Calculated properties

1. trigonal Sn₇PdCs₈I₈O₄₈ [P312, trigonal]: r²SCANh theoretical band-gap energy (incl. SOC) 3.64 eV, calculated density 4.80 g cm⁻³, energy above the convex hull of competing phases 41 meV/atom
2. rhombohedral magnesium platinum boride (MgPt₃B) [R3̄m, rhombohedral]: r2SCAN theoretical band-gap energy (incl. SOC) 0.00 eV
3. Li4Dy3HoTe8 [R-3m]: r²SCAN+rVV10 (remark: 4f levels left out) theoretical band-gap energy (incl. SOC) 0.93 eV
4. Cu2CdSi0.5Ge0.5S4 [Pmn21], random alloy: HSE06 theoretical band-gap energy (incl. SOC) 1.96 eV, theoretical bandgap bowing coefficient b 0.15 eV